crystal & space group & case & method & result & experimental value \\
\hline
CoAg & P4/nmm & on the lattice of CoPt & LDA & density of states within about 0.2 eV of the Fermi energy 0.738 states/eV per atom; Fermi velocity averaged over the Fermi surface 3.515 10⁵ m/s; electron spin polarization in an energy window around E$_{F}$ -47.80 %; largest atomic spin magnetic moment 1.519 μ_B; magnetocrystalline anisotropy energy (positive for an easy axis) -0.108 meV/atom; MCA energy density (+ easy axis, − easy plane) -1.371 MJ/m³ & - \\
RuSi2 & P4/mmm & - & r²SCAN+SOC & density of states within about 0.2 eV of the Fermi energy 0.263 states/eV per atom & - \\
tetragonal Ba1 Cd1 In3 & I-4m2 & +1% uniaxial strain parallel to [100] & HISS & density of states within about 0.2 eV of the Fermi energy 0.260 states/eV per atom; energy difference ΔE with respect to the unstrained lattice 0.624 meV/atom; uniaxial stress (+ tensile, − compressive) 0.656 GPa & - \\
Np & P4/nmm & +1% biaxial strain in the (001) plane & HSE06 & density of states within about 0.2 eV of the Fermi energy 1.101 states/eV per atom; Fermi velocity averaged over the Fermi surface 3.157 10⁵ m/s; energy difference ΔE with respect to the unstrained lattice 7.751 meV/atom; mean in-plane normal stress in the tension-positive convention 6.747 GPa & - \\
orthorhombic Cu1 Sn2(100) slab & Pnma & 10.7-Å-thick slab & HSEsol & density of states within about 0.2 eV of the Fermi energy 0.342 states/eV per atom & - \\
orthorhombic Pt3 Rh4 & Imm2 & - & PBEsol & density of states within about 0.2 eV of the Fermi energy 1.616 states/eV per atom & - \\
trigonal ordered PtSe$_{1.5}$Te$_{0.5}$ & P3m1 & pressurized to 1 GPa & rVV10 & density of states within about 0.2 eV of the Fermi energy 0.324 states/eV per atom & - \\
rhombohedral As2 In5 N3 & R-3m & - & rMS-RPBEl & density of states within about 0.2 eV of the Fermi energy 0.273 states/eV per atom & - \\
tetragonal Ge1 Sb1 V1 & P4/nmm & - & PBEsol & density of states within about 0.2 eV of the Fermi energy 0.333 states/eV per atom; G$_{H}$ 98.68 GPa; polycrystalline Young's modulus (Hill) 236.2 GPa; C11 238.9 GPa; C12 85.32 GPa; C13 63.68 GPa & - \\
orthorhombic RuB$_{2}$ & - & -1% biaxial strain parallel to (100) & r²SCAN+SOC & density of states within about 0.2 eV of the Fermi energy 0.203 states/eV per atom; energy difference ΔE with respect to the unstrained lattice 3.829 meV/atom; mean in-plane normal stress in the tension-positive convention -6.749 GPa & - \\
NpS & Fm-3m & - & LDA & density of states within about 0.2 eV of the Fermi energy 3.099 states/eV per atom; Fermi velocity averaged over the Fermi surface 1.063 10⁵ m/s; electron spin polarization in an energy window around E$_{F}$ 79.51 %; largest atomic spin magnetic moment 3.117 μ_B & ordered moment = 0.9 μB (NaCl type, for Np) \\
tetragonal Co1 Ru1 Sc4 & P4/mmm & +1.5% biaxial strain parallel to (001) & mTASK & density of states within about 0.2 eV of the Fermi energy 0.278 states/eV per atom; electron spin polarization in an energy window around E$_{F}$ 80.83 %; largest atomic spin magnetic moment 1.490 μ_B & - \\